crystal; space group; method; result
wurtsalt ZnZrN2; P3m1, trigonal; r2SCAN; "orientationally averaged coefficient of linear thermal expansion αL at 300 K from fully quasiharmonic r²SCAN calculations 8.4 ppm/°C; fraction of the positive contribution to thermal expansion canceled by modes with negative Grüneisen parameters at 300 K (r2SCAN) 0.00 %; ratio of lattice thermal conductivity to coefficient of linear thermal expansion at 300 K (r2SCAN) 1.02 MW/m"
Nd2Zn6PbGe2; Amm2, orthorhombic; r2SCAN; "orientationally averaged coefficient of linear thermal expansion αL at 300 K from fully quasiharmonic r²SCAN calculations 25.3 ppm/°C; fraction of the positive contribution to thermal expansion canceled by modes with negative Grüneisen parameters at 300 K (r2SCAN) 0.00 %; Eα² at 300 K (Young's modulus E, mean linear CTE α from r2SCAN) 49.3 J/(m³ K²)"